First-principles data

TiTaRh2 (space group P4/mmm) by r²SCAN => unit-cell volume (Z = 1) 60.88 Å³